LaYRu6Sn4 [P6/mmm] was studied in PET-OMat-S (machine-learned potential), where its cell volume V equals 240.0 Å³, its number of atoms in the cell equals 12 and its volume per atom equals 20.00 Å³. AgPbSeF [P4/nmm] was studied in DFT (PBEsol), where its conventional cell volume equals 156.4 Å³ and its number of formula units Z equals 2. Zr3S5Te [P31m] was studied in rVV10, where its conventional cell volume equals 225.7 Å³, its number of formula units Z equals 1 and its volume per atom equals 25.07 Å³. Within DFT (PBEsol), BaSr3Mg4 [Im-3m] is found to have a unit cell volume of 578.9 Å³ and a number of atoms in the cell of 16. Within optB88-vdW, beta-molybdenum monoboride [Cmcm] is found to have a cell volume V (Z = 4) of 83.52 Å³. Within DFT (r2SCAN), La12Pb3Al [P4/mmm] is found to have a unit-cell volume of 517.9 Å³ and a number of atoms in the cell of 16. Within DFT (PBEsol), Zr8In4Cd3Ga [I4/mmm] is found to have a unit cell volume of 660.1 Å³ and a number of atoms in the cell of 32. Within DFT (r2SCAN), Hf4AlSiC2 [P-6m2] is found to have a volume of the conventional unit cell of 127.9 Å³ and a number of atoms in the cell of 8. Within hybrid DFT (HSE06), BaPtPb3 [I4mm] is found to have a cell volume V (10 atoms) of 298.5 Å³ and a volume per atom of 29.85 Å³. In2PtAg [P4/mmm] was studied in WC (remark: doubtful: it relaxed to a cell whose proportions differ from the given one's by over 8%), where its unit cell volume (Z = 1) equals 74.64 Å³. Within DFT (r2SCAN), YThV2Si2 [P4mm] is found to have a unit cell volume (6 atoms) of 119.5 Å³ and a volume per atom of 19.92 Å³. Within DFT (r2SCAN), HoPdBi [F-43m] is found to have a unit cell volume of 303.4 Å³, a number of formula units Z of 4 and a volume per atom of 25.28 Å³. Within DFT (PBEsol), WGeSi [I4mm] is found to have a volume of the unit cell of 85.00 Å³, a number of formula units Z of 2 and a volume per atom of 14.17 Å³. SrCuScTeSe2 [Cmcm] was studied in r2SCAN+rVV10, where its unit cell volume equals 591.8 Å³ and its number of formula units Z equals 4. Al2BSb3 [I-4m2] was studied in DFT (LDA), where its volume of the conventional unit cell (12 atoms) equals 293.1 Å³. Pb3SiC6 [R3m] was studied in rev-vdW-DF2, where its unit cell volume (hexagonal axes) equals 443.9 Å³ and its number of formula units Z equals 3.